Calculated properties

formula & symmetry & theory & result \\
\hline
FeCo2InC & P4/mmm & r²SCAN & plasma frequency 3.56 eV; rms Fermi velocity 3.02 ×10⁵ m/s; resistivity times mean free path 14.2 ×10⁻¹⁶ Ω m²; lowest plasma frequency 3.55 eV; highest plasma frequency 3.57 eV; resistivity times mean free path along best axis 13.2 ×10⁻¹⁶ Ω m² \\
scheelite-type LiScF$_4$ & - & r²SCAN & mean on site force constant (Li) 78 N/m; mean on site force constant (Sc) 266 N/m; mean on site force constant (F) 124 N/m \\